## CdTh(PO4)2 in P-1
DFT-r2SCAN results
total magnetic moment per formula unit: 0.00 μB

## Au$_4$Pd$_2$Cu$_3$Te$_{12}$ in P$\bar{3}$1m
vdW-DF-cx results
total magnetic moment per formula unit: 0.00 μB

## GaZn$_2$AgS$_4$ in I$\bar{4}$2m
DFT-HSE06 results
total magnetic moment per formula unit: 0.00 μB

## SnVTiTaS$_8$ in P2/m
SOGGA11 results
remark: another spin order may be lower
total magnetic moment per formula unit: 1.65 μB

## ZnNi$_5$Mg$_2$B in I4/mmm
DFT-r2SCAN results
total magnetic moment per formula unit: 0.00 μB

## Si2H6Te in Pmn21
r2SCAN+D4 results
total magnetic moment per formula unit: 0.00 μB

## Ta2Mn3Ru in P63/mmc
DFT-r2SCAN results
total magnetic moment per formula unit: 0.00 μB

## yttrium manganese oxide (Y2MnO4) in No. 139
r2SCAN+U results
total magnetic moment per formula unit: 0.00 μB

## CaN8 in P4/mmm
DFT-r2SCAN results
total magnetic moment per formula unit: 0.00 μB

## WCs$_2$NF$_5$ in I4mm
DFT-r2SCAN results
total magnetic moment per formula unit: 0.00 μB

## MoGa3Al in R-3m
DFT-r2SCAN results
total magnetic moment per formula unit: 0.00 μB

## BiPbO$_2$I in Cmcm
DFT-r2SCAN results
total magnetic moment per formula unit: 0.00 μB

## InTiO3 in P-31m
DFT-HSE06 results
total magnetic moment per formula unit: 0.00 μB

## Sn$_2$PdGd in P4/nmm
WC results
remark: another spin order may be lower
total magnetic moment per formula unit: 7.19 μB

## PbFCl-type BaIF
HSE06+D3 results
total magnetic moment per formula unit: 0.00 μB

## Al$_2$Sr$_2$SiO$_7$ in P2$_1$
DFT-r2SCAN results
total magnetic moment per formula unit: 0.00 μB

## AgCrHfS4 in Cm
DFT-r2SCAN results
total magnetic moment per formula unit: 0.00 μB

## tetragonal VLaO$_4$
DFT-HSE06 results
total magnetic moment per formula unit: 0.00 μB

## AlGaNi$_2$ in Fm$\bar{3}$m
DFT-r2SCAN results
total magnetic moment per formula unit: 0.00 μB

## Al$_4$Li$_{16}$SiTe$_{12}$ in I23
DFT-HSE06 results
total magnetic moment per formula unit: 0.00 μB

## MnMoPtNi in Pmmm
WC results
remark: doubtful; another spin order may be lower
total magnetic moment per formula unit: 1.17 μB

## SmSrBaSbO$_6$ in F$\bar{4}$3m
DFT-r2SCAN results
remark: 4f moments left out
total magnetic moment per formula unit: 0.00 μB

## Mg2MnI6 in P-31m
r2SCAN+U+rVV10 results
total magnetic moment per formula unit: 0.00 μB

## YCu2P2 in P-3m1
DFT-r2SCAN results
total magnetic moment per formula unit: 0.00 μB